Calculated properties

| Formula | Symmetry | System | Theory | Result |
|---|---|---|---|---|
| La4YN5 (lanthanum yttrium nitride) | #79 | - | r2SCAN | elastic stiffness C16 22.2 GPa |
| Sc3Se2S2 | C2/m | - | r2SCAN | resistivity × MFP, worst axis 30.7 ×10⁻¹⁶ Ω m² |
| K2SiAs2 | #72 | T/K = 600 | r²SCAN+rVV10 | 50% quantile of the κ_L-weighted phonon frequency distribution 40 cm-1; 90% quantile of the κ_L-weighted phonon frequency distribution 185 cm-1 |
| Pr2CoPtO6 (praseodymium cobalt platinum oxide) | #14 | - | r²SCAN+U | shear modulus μ 54.7 GPa; elastic modulus (E) 149 GPa; lateral contraction ratio ν 0.36; volumetric mass density 8.41 g/cm³; B 175 GPa; universal anisotropic index 0.51 |
| BaAu2GeTe4 | #23 | conduction-band electrons | HSE06 + spin-orbit coupling | maximum power factor divided by relaxation time at 300 K 2.8 ×10¹⁰ W/(m K² s); maximum power factor divided by relaxation time at 600 K 5.8 ×10¹⁰ W/(m K² s); maximum power factor divided by relaxation time at 900 K 11 ×10¹⁰ W/(m K² s) |
| zinc-blende magnesium selenide | - | - | HSE06+BSE | median optical transition energy 5.288 eV |
| Zn2PdIrS5 (zinc palladium iridium sulfide) | #6 | - | r²SCAN+rVV10 | V/N 18.1 Å³/atom |
| AgPS | #62 | sulfur-site arsenic, at the allowed chemical potentials that minimize its formation energy | r²SCAN with HSE06 band edges | charge-state +1 formation energy (E_F at the VB maximum) 0.69 eV; charge-state 0 formation energy (E_F at the VB maximum) 0.80 eV; charge-state -1 formation energy (E_F at the VB maximum) 1.54 eV |
| intermetallic Co2WAl2 | #139 | - | PET-OMat-S (machine-learned potential) | formation enthalpy 0.22 eV per atom |
| MgCdHgSe3 (magnesium cadmium mercury selenide) | #44 | - | PBEsol | lowest optical phonon frequency at Γ (imaginary shown as negative) 27.95 cm-1; isotropic average of the lattice thermal conductivity tensor at 300 K 1.618 W/mK; Tr(κ_L)/3 at 300 K with zero isotopic mass variance 1.637 W/mK |
| orthorhombic Mo2C(101)/trigonal HfTe2(0001) | - | - | r²SCAN+rVV10 | W_sep 1.55 J/m^2; minimum interfacial distance 2.66 Å; Φ(Mo2C) − Φ(HfTe2) -0.808 eV |
| RbBaMnO4 (rubidium barium manganese oxide) | #62 | (101) surface, terminated by 2 O, with Rb beneath, from the bulk band edges | HSE06 | surface ionization energy 5.43 eV |